{"compound": "Ca1 Co1 Rh2 Si2", "space_group": "Cmmm", "method": "r2SCAN meta-GGA", "magnetic moment [μB per formula unit]": 0.00}